According to GW (G0W0 from r²SCAN), Mg3PN (P4/mbm, #127) has a theoretical E_gap of 2.66 eV.